Simulation summary

According to HSE06, ScCu6O8Cl (Fm-3m) has a calculated spin-resolved band gap (one channel) of 2.55 eV.
According to HSE06, CoAcSrO4 (Ama2) has a calculated spin-resolved band gap (one channel) of 3.70 eV.
According to HSE06, V4GaTe8 (F-43m) has a calculated spin-resolved band gap (one channel) of 0.73 eV.
At the HSE06 level, Cd2SrNaF8 (Pmmm) shows a calculated spin-resolved band gap (one channel) of 6.79 eV.